Computed values

Conduction electrons in AlB2-type hafnium diboride was studied in HSE06+SOC, where its S at carrier concentration 1e+18 cm⁻³ and T = 300 K equals -10 μV K⁻¹, its S at carrier concentration 1e+19 cm⁻³ and T = 300 K equals -10 μV K⁻¹, its S at carrier concentration 1e+20 cm⁻³ and T = 300 K equals -10 μV K⁻¹ and its S at carrier concentration 1e+21 cm⁻³ and T = 300 K equals -8 μV K⁻¹.